Calculated properties

formula	symmetry	functional	plasma energy [eV]	v$_{F}$,rms [×10⁵ m/s]	ρλ [×10⁻¹⁶ Ω m²]	ω$_{p}$,min [eV]	highest plasma frequency ω$_{p}$ in any direction [eV]	ρ$_{0λ}$ along the best axis [×10⁻¹⁶ Ω m²]
orthorhombic ZrTiCo$_{11}$	Imm2, #44	r2SCAN meta-GGA	2.73	2.22	18.2	2.53	2.93	16.8
orthorhombic Y$_{2}$Pt$_{9}$Al	Cmmm, #65	r2SCAN meta-GGA	4.06	4.77	15.1	3.93	4.23	13.9
MgRuIn2	Cmcm	r2SCAN meta-GGA	2.60	4.43	35.4	1.99	3.36	22.5
tetragonal CaNiCuSi$_{2}$	I$\bar{4}$m2, #119	r2SCAN meta-GGA	5.58	6.17	10.3	5.40	5.92	9.99
Ca2Pt4Si3Sb	P-4m2	r2SCAN meta-GGA	4.66	6.35	14.9	1.75	5.57	10.4
orthorhombic LuNiC$_{2}$	Amm2, #38	r2SCAN meta-GGA	3.40	4.76	21.0	1.88	4.92	9.93
monoclinic Ba$_{6}$Pd$_{2}$HBr$_{3}$	C2/m, #12	r2SCAN+rVV10	2.36	3.38	31.6	1.45	2.72	23.6